Calculated properties

PBEsol, quasi-harmonic to first order, at constant pressure, with the electrons' part, if any predicts that rhombohedral ThPaC2 in R-3m, #166 has a PBEsol specific heat at constant pressure at 300 K of 92.0 J/(mol K).

PBEsol, quasi-harmonic to first order, at constant pressure predicts that PaRe2 in I41/amd has a PBEsol specific heat at constant pressure at 300 K of 75.6 J/(mol K).

PBEsol, quasi-harmonic to first order, at constant pressure, with the electrons' part, if any gives PaNi2 in Fd-3m a PBEsol specific heat at constant pressure at 300 K of 76.8 J/(mol K).

PBEsol, quasi-harmonic to first order, at constant pressure, with the electrons' part, if any gives rhombohedral Zr2SnB2 in R-3m, #166 a PBEsol specific heat at constant pressure at 300 K of 100.0 J/(mol K).

PBEsol, quasi-harmonic to first order, at constant pressure, with the electrons' part, if any gives cubic Ho2TcIn in Fm-3m, #225 a PBEsol specific heat at constant pressure at 300 K of 100.4 J/(mol K).

PBEsol, quasi-harmonic to first order, at constant pressure predicts that orthorhombic NdRe4Si2 in Cmmm, #65 has a PBEsol specific heat at constant pressure at 300 K of 163.8 J/(mol K).

PBEsol, quasi-harmonic to first order, at constant pressure gives Th2Ni2I in P63/mmc a PBEsol specific heat at constant pressure at 300 K of 125.5 J/(mol K).

PBEsol, quasi-harmonic to first order, at constant pressure, with the electrons' part, if any gives hexagonal TiNb2GeC2 in P63/mmc, #194 a PBEsol specific heat at constant pressure at 300 K of 120.6 J/(mol K).

PBEsol, quasi-harmonic to first order, at constant pressure, with the electrons' part, if any predicts that hexagonal La7Lu in P63/mmc, #194 has a PBEsol specific heat at constant pressure at 300 K of 206.4 J/(mol K).

PBEsol, quasi-harmonic to first order, at constant pressure, with the electrons' part, if any predicts that cubic LuNi2In in Fm-3m, #225 has a PBEsol specific heat at constant pressure at 300 K of 100.8 J/(mol K).

PBEsol, quasi-harmonic to first order, at constant pressure predicts that orthorhombic TiTaB4 in Immm, #71 has a PBEsol specific heat at constant pressure at 300 K of 94.2 J/(mol K).

PBEsol, quasi-harmonic to first order, at constant pressure, with the electrons' part, if any gives cubic Ba4Sb3 in I-43d, #220 a PBEsol specific heat at constant pressure at 300 K of 180.6 J/(mol K).

PBEsol, quasi-harmonic to first order, at constant pressure, with the electrons' part, if any gives cubic BaPd4Ge12 in Im-3, #204 a PBEsol specific heat at constant pressure at 300 K of 418 J/(mol K).

PBEsol, quasi-harmonic to first order, at constant pressure, with the electrons' part, if any predicts that orthorhombic SrNi2P4 in Fddd, #70 has a PBEsol specific heat at constant pressure at 300 K of 157.5 J/(mol K).

PBEsol, quasi-harmonic to first order, at constant pressure, with the electrons' part, if any predicts that rhombohedral K3Cu3P2 in R-3m, #166 has a PBEsol specific heat at constant pressure at 300 K of 195.2 J/(mol K).

PBEsol, quasi-harmonic to first order, at constant pressure predicts that dolomite-type SrSn(BO3)2 in R-3, #148 has a PBEsol specific heat at constant pressure at 300 K of 163 J/(mol K).

PBEsol, quasi-harmonic to first order, at constant pressure, with the electrons' part, if any gives hexagonal Zr5CSb3 in P63/mcm, #193 a PBEsol specific heat at constant pressure at 300 K of 212.4 J/(mol K).

PBEsol, quasi-harmonic to first order, at constant pressure gives tetragonal NaTlBi2 in P4/mmm, #123 a PBEsol specific heat at constant pressure at 300 K of 106.4 J/(mol K).

PBEsol, quasi-harmonic to first order, at constant pressure gives α-Ta2C in P-3m1 a PBEsol specific heat at constant pressure at 300 K of 60.0 J/(mol K). In experiments on it, the heat capacity is 60.9 J/(mol K) (hexagonal, 298 K).

PBEsol, quasi-harmonic to first order, at constant pressure gives monoclinic KCu6As3 in Cm, #8 a PBEsol specific heat at constant pressure at 300 K of 246 J/(mol K).

PBEsol, quasi-harmonic to first order, at constant pressure, with the electrons' part, if any gives B2 YTl a PBEsol specific heat at constant pressure at 300 K of 51.2 J/(mol K).

PBEsol, quasi-harmonic to first order, at constant pressure, with the electrons' part, if any predicts that tetragonal MgZn12 in I4/mmm, #139 has a PBEsol specific heat at constant pressure at 300 K of 335 J/(mol K).

PBEsol, quasi-harmonic to first order, at constant pressure predicts that Ag3F2 in C2/m has a PBEsol specific heat at constant pressure at 300 K of 120.0 J/(mol K).

PBEsol, quasi-harmonic to first order, at constant pressure, with the electrons' part, if any predicts that rhombohedral Li2HfTeO6 in R3, #146 has a PBEsol specific heat at constant pressure at 300 K of 191 J/(mol K).

PBEsol, quasi-harmonic to first order, at constant pressure, with the electrons' part, if any predicts that orthorhombic Cu6P2S in Immm, #71 has a PBEsol specific heat at constant pressure at 300 K of 221.4 J/(mol K).

PBEsol, quasi-harmonic to first order, at constant pressure, with the electrons' part, if any predicts that HoPd2Ge2 in P4/nmm has a PBEsol specific heat at constant pressure at 300 K of 124.5 J/(mol K).

PBEsol, quasi-harmonic to first order, at constant pressure, with the electrons' part, if any predicts that hexagonal Sc2Re3Al in P63/mmc, #194 has a PBEsol specific heat at constant pressure at 300 K of 142.2 J/(mol K).

PBEsol, quasi-harmonic to first order, at constant pressure, with the electrons' part, if any gives CdIn in P4/mmm a PBEsol specific heat at constant pressure at 300 K of 54.4 J/(mol K).

PBEsol, quasi-harmonic to first order, at constant pressure predicts that hexagonal Zr3Tc3Si2B in P-62m, #189 has a PBEsol specific heat at constant pressure at 300 K of 202.5 J/(mol K).

PBEsol, quasi-harmonic to first order, at constant pressure, with the electrons' part, if any gives cubic InSn7 in P-43m, #215 a PBEsol specific heat at constant pressure at 300 K of 196.0 J/(mol K).

PBEsol, quasi-harmonic to first order, at constant pressure, with the electrons' part, if any gives rhombohedral DyMg5CuAg3 in R3m, #160 a PBEsol specific heat at constant pressure at 300 K of 250 J/(mol K).

PBEsol, quasi-harmonic to first order, at constant pressure, with the electrons' part, if any gives YZn4Al4P8 in P-3m1 a PBEsol specific heat at constant pressure at 300 K of 374 J/(mol K).